DFT results

We ran r2SCAN+rVV10 on triclinic C₁₁H₉ClN₂O₂ [P1̄, no. 2] and found that its electrons per atom (filled shells, C 2p) is 2.7, its band centre from the valence band top (filled shells, C 2p) is -5.10 eV, its electrons per atom (filled shells, H 1s) is 0.6, its band centre from the valence band top (filled shells, H 1s) is -6.03 eV, its electrons per atom (filled shells, O 2p) is 4.6 and its band centre from the valence band top (filled shells, O 2p) is -4.51 eV. We ran r2SCAN on LiY6Al5 [Cmmm] and found that its nearest neighbours (Y–Al) is 3.06 Å and its nearest neighbours (Li–Y) is 3.14 Å. When monoclinic Bi₂NiPdO₆ [P2₁/c, no. 14] is calculated with r2SCAN+U, the bulk modulus is 111 GPa. We ran r2SCAN+rVV10 on Ge₄₇Te₁₉Se₁₆S₁₈ glass (at.%) (remark: a learned potential made the glass) and found that its density is 4.600 g/cm³, its Young's modulus is 27.840 GPa, its mean coordination is 2.947, its mean bond length is 2.502 Å and its formation energy is -0.083 eV/atom. When monoclinic KLuGeSe₃ [P2₁/m, no. 11] is calculated with r2SCAN+rVV10, the electron density of states mass is 1.3 m_e, the effective density of conduction states at 300 K is 3.8e+19 per cm³, the distance to the next conduction band is 0.80 eV, the hole mass is 0.85 m_e, the hole density of states mass is 2.3 m_e and the effective density of valence states at 300 K is 9e+19 per cm³. We ran HSE06 on monoclinic Li₂Mg₂HfO₅ [C2/m, no. 12] and found that its calculated least direct gap is 6.71 eV. We ran r2SCAN+U on rhombohedral SrMn(CO₃)₂ [R3̄, no. 148] and found that its energy above hull is 19 meV/atom and its density is 3.59 g/cm³. When tetragonal MgBeGe₂As₄ [I4̄, no. 82] is calculated with r2SCAN, the volume is 22.2 Å³ per atom. We ran r2SCAN on Co2Ni4B [P21/c] (remark: the magnetic order is undecided) and found that its magnetic moment is 0.65 μB per atom. We ran HSE06 on C_N in O₄₅.₄₅Hf₁₈.₁₈Si₁₈.₁₈N₁₈.₁₈ glass (remark: this method failed its lab check in oxides; a learned potential made the glass) and found that its standard deviation over sites of the transition level above valence band (+2/+1) is 0.37 eV, its standard deviation over sites of the transition level above valence band (+1/0) is 0.61 eV, its standard deviation over sites of the transition level above valence band (0/-1) is 0.25 eV, its standard deviation over sites of the transition level above valence band (+2/0) is 0.44 eV, its standard deviation over sites of the transition level above valence band (+1/-1) is 0.27 eV and its standard deviation over sites of the transition level above valence band (+2/-1) is 0.26 eV. When tetragonal PtCuAu [I4mm, no. 107] is calculated with r2SCAN, the bulk modulus is 193 GPa. When tetragonal LaRhGeF [P4/nmm, no. 129] is calculated with r2SCAN (remark: metallic, and in good metals electrons carry most of the heat), the bulk over shear modulus is 1.96, the longitudinal sound speed is 4.95 km/s, the transverse sound speed is 2.73 km/s, the mean sound speed is 3.04 km/s, the Debye temperature is 345 K and the minimum lattice thermal conductivity is 0.84 W/(m K). We ran HSE06 on orthorhombic K₂Li₁₄Zr₃O₁₄ [Immm, no. 71] and found that its calculated band gap is 6.13 eV. When orthorhombic Ba₃Ga₂N₄ [Pnna, no. 52] (at 300 K) is calculated with r2SCAN, the median free path (heat carriers) is 7.6 nm, the median speed (heat carriers) is 2.0 km/s and the median lifetime (heat carriers) is 4.7 ps. When Cu3PdBr8 [C2/m] is calculated with r2SCAN+rVV10, the energy above hull is 9 meV/atom, the cohesive energy is 2.80 eV/atom and the density is 5.04 g/cm³. When tetragonal Zr₂MnGa₈ [P4/mmm, no. 123] is calculated with r2SCAN, the magnetic moment is 0.00 μB per atom. We ran r2SCAN on Cd2ZnTe3 [P3m1] (-0.5% biaxial strain in the (0001) plane) and found that its energy relative to the unstrained cell is 0.400 meV/atom and its mean in-plane stress, positive in tension is -0.391 GPa. We ran r2SCAN on monoclinic Hg₂WO₄ [C2/c, no. 15] and found that its mean Bader basin volume (Hg) is 24.7 Å³, its mean Bader basin volume (W) is 9.4 Å³ and its mean Bader basin volume (O) is 14.0 Å³. When Rb3NpO4 [P2/c] is calculated with r2SCAN, the electron density of states mass is 12 m_e, the effective density of conduction states at 300 K is 1e+21 per cm³, the distance to the next conduction band of its spin is 0.00 eV, the distance to the conduction bottom of the other spin is 0.50 eV, the hole mass is 18 m_e and the hole density of states mass is 9.5 m_e. We ran PBEsol+U on orthorhombic CdY₂O₄ [Cmcm, no. 63] (remark: doubtful) and found that its hole mass (harmonic mean over directions) is 0.924 m_e. We ran r2SCAN on tetragonal Ti₃Mn [P4/mmm, no. 123] (remark: The state that began with all its spins parallel has lost its moments, and lies 32 meV per spin above this order in r2SCAN, which is far less than parallel spins do in the model. So its spins don't follow the model, and none of these values can be relied on) and found that its Curie Weiss temperature is -259 K. When cubic NbFeOsAl [F4̄3m, no. 216] is calculated with r2SCAN, the electron effective mass is 0.24 electron masses. When orthorhombic NbNi₂Zn [Pmmn, no. 59] is calculated with r2SCAN, the magnetic moment is 0.19 μB per atom. When Ga-for-Si substitution at the graded interface of SiO₂ with (111)-oriented Si (1.95×10¹⁴ per cm²) is calculated with r2SCAN (remark: energies inside the insulator are largely the cost of charging the slab; an idealized interface; this method failed its lab check), the energy relative to the main interface site (as an interstitial, in the interior of SiO2) is 1.77 eV.